Compound	Space group	Method	Remark	Result
Y2Pt4ZnGe3	P-4m2, tetragonal	r2SCAN	elastically unstable	elastic constant (C11) 187 GPa; elastic constant (C12) 96.1 GPa; elastic constant (C13) 140 GPa; elastic constant (C33) 200 GPa; elastic constant (C44) 43.4 GPa; elastic constant (C66) -3.0 GPa
HgC4N2H4Cl2	Imma, orthorhombic	r²SCAN+rVV10	elastically unstable	elastic constant (C44) 1.1 GPa; elastic constant (C55) 6.6 GPa; elastic constant (C66) -1.1 GPa
C5H9NO6S	P-1, triclinic	r²SCAN+rVV10	-	elastic constant (C24) 0.8 GPa; elastic constant (C25) 1.1 GPa; elastic constant (C26) 3.9 GPa; elastic constant (C34) -10.4 GPa; elastic constant (C35) 6.4 GPa; elastic constant (C36) -0.8 GPa
NiTi2S4	C2/m	r2SCAN	-	elastic constant (C46) 4.0 GPa
Sr2Cu	C2/m, monoclinic	r²SCAN+rVV10	-	elastic constant (C46) -0.5 GPa
BaNi8As4	I4/m, tetragonal	r2SCAN	-	elastic constant (C16) 13.0 GPa
Ba4CaCu2Cr4F28	C2, monoclinic	r²SCAN+U	-	elastic constant (C44) 9.2 GPa; elastic constant (C55) 19.4 GPa; elastic constant (C66) 28.0 GPa; elastic constant (C15) -2.4 GPa; elastic constant (C25) -0.6 GPa; elastic constant (C35) -1.2 GPa
Ba2Mg6Sn3	P-62m, hexagonal	r2SCAN	-	elastic constant (C11) 72.4 GPa; elastic constant (C12) 23.8 GPa; elastic constant (C13) 14.8 GPa; elastic constant (C33) 78.8 GPa; elastic constant (C44) 26.7 GPa
Mn2Co	I4/mmm, tetragonal	r2SCAN	-	elastic constant (C11) 200 GPa; elastic constant (C12) 93.9 GPa; elastic constant (C13) 70.7 GPa; elastic constant (C33) 223 GPa; elastic constant (C44) 119 GPa; elastic constant (C66) 120 GPa
Sb2OF8	C2/m, monoclinic	r²SCAN+rVV10	elastically unstable	elastic constant (C11) 86.3 GPa; elastic constant (C12) 83.7 GPa; elastic constant (C13) 6.4 GPa; elastic constant (C22) 202 GPa; elastic constant (C23) -1.1 GPa; elastic constant (C33) 10.4 GPa
HfTeSe	C2/m, monoclinic	r²SCAN+rVV10	-	elastic constant (C11) 35.6 GPa; elastic constant (C12) 14.1 GPa; elastic constant (C13) 17.5 GPa; elastic constant (C22) 101 GPa; elastic constant (C23) 15.6 GPa; elastic constant (C33) 82.1 GPa
In5S5Br	Pmn21, orthorhombic	r2SCAN	-	elastic constant (C11) 81.7 GPa; elastic constant (C12) 23.0 GPa; elastic constant (C13) 27.3 GPa; elastic constant (C22) 67.8 GPa; elastic constant (C23) 27.1 GPa; elastic constant (C33) 40.4 GPa
Ba2Ir5B4	Fmmm, orthorhombic	r2SCAN	-	elastic constant (C44) 92.0 GPa; elastic constant (C55) 90.3 GPa; elastic constant (C66) 88.5 GPa
LaCu5Ga7	Imm2, orthorhombic	r2SCAN	-	elastic constant (C11) 161 GPa; elastic constant (C12) 71.1 GPa; elastic constant (C13) 63.3 GPa; elastic constant (C22) 179 GPa; elastic constant (C23) 64.9 GPa; elastic constant (C33) 195 GPa
π-ErBO3	-	r2SCAN	-	elastic constant (C11) 292 GPa; elastic constant (C12) 104 GPa; elastic constant (C13) 139 GPa; elastic constant (C22) 289 GPa; elastic constant (C23) 142 GPa; elastic constant (C33) 361 GPa
NaP15	P-1, triclinic	r²SCAN+rVV10	-	elastic constant (C11) 41.8 GPa; elastic constant (C12) 30.1 GPa; elastic constant (C13) 9.4 GPa; elastic constant (C22) 126 GPa; elastic constant (C23) 10.8 GPa; elastic constant (C33) 31.3 GPa
Ta3Te4	C2/m, monoclinic	r2SCAN	-	elastic constant (C11) 136 GPa; elastic constant (C12) 38.3 GPa; elastic constant (C13) 37.5 GPa; elastic constant (C22) 122 GPa; elastic constant (C23) 56.1 GPa; elastic constant (C33) 174 GPa
RhTi3Se6	R-3, rhombohedral	r2SCAN	-	elastic constant (C15) -4.8 GPa
Si2(CN2)N2	Aea2, orthorhombic	r2SCAN	elastically unstable	elastic constant (C11) 174 GPa; elastic constant (C12) 113 GPa; elastic constant (C13) 25.5 GPa; elastic constant (C22) 471 GPa; elastic constant (C23) 59.7 GPa; elastic constant (C33) 217 GPa
Y2RuPt	P4/mmm	r2SCAN	-	elastic constant (C11) 216 GPa; elastic constant (C12) 71.1 GPa; elastic constant (C13) 82.8 GPa; elastic constant (C33) 196 GPa; elastic constant (C44) 44.8 GPa; elastic constant (C66) 49.1 GPa
Heusler ScCu2In	Fm-3m	r2SCAN	-	elastic constant (C11) 146 GPa; elastic constant (C12) 90.0 GPa; elastic constant (C44) 79.1 GPa
Fe4RhAl5	Pmmm	r2SCAN	-	elastic constant (C44) 117 GPa; elastic constant (C55) 102 GPa; elastic constant (C66) 148 GPa
C4H6FKN2O6S	P-1, triclinic	r²SCAN+rVV10	-	elastic constant (C24) 0.7 GPa; elastic constant (C25) -1.6 GPa; elastic constant (C26) 3.8 GPa; elastic constant (C34) 1.2 GPa; elastic constant (C35) -2.4 GPa; elastic constant (C36) 0.0 GPa
Ni3TiSe2S2	Cmm2, orthorhombic	r2SCAN	-	elastic constant (C11) 63.0 GPa; elastic constant (C12) 27.2 GPa; elastic constant (C13) 14.7 GPa; elastic constant (C22) 77.3 GPa; elastic constant (C23) 23.4 GPa; elastic constant (C33) 74.7 GPa
C3H6N2O4	P21/c, monoclinic	r²SCAN+rVV10	-	elastic constant (C46) -1.2 GPa
Sc2SiP	Cmcm, orthorhombic	r2SCAN	-	elastic constant (C44) 45.8 GPa; elastic constant (C55) 105 GPa; elastic constant (C66) 60.3 GPa
Ca6Cu3N5	P42mc, tetragonal	r2SCAN	-	elastic constant (C11) 165 GPa; elastic constant (C12) 35.4 GPa; elastic constant (C13) 50.1 GPa; elastic constant (C33) 123 GPa; elastic constant (C44) 28.0 GPa; elastic constant (C66) 25.5 GPa
Lu-123 (Ba2LuCu3O7)	-	r2SCAN	-	elastic constant (C11) 245 GPa; elastic constant (C12) 132 GPa; elastic constant (C13) 68.5 GPa; elastic constant (C22) 276 GPa; elastic constant (C23) 65.5 GPa; elastic constant (C33) 158 GPa
Zr2Co2In	Cmmm, orthorhombic	r2SCAN	-	elastic constant (C44) 60.8 GPa; elastic constant (C55) 63.0 GPa; elastic constant (C66) 79.4 GPa
C5H4O3N2	Cmc21, orthorhombic	r²SCAN+rVV10	elastically unstable	elastic constant (C44) 44.8 GPa; elastic constant (C55) 1.8 GPa; elastic constant (C66) -1.7 GPa
Y8P3S4	C2/m, monoclinic	r2SCAN	-	elastic constant (C46) 0.3 GPa
ScNi2Al3	P6/mmm, hexagonal	r2SCAN	-	elastic constant (C11) 229 GPa; elastic constant (C12) 79.5 GPa; elastic constant (C13) 70.8 GPa; elastic constant (C33) 273 GPa; elastic constant (C44) 85.5 GPa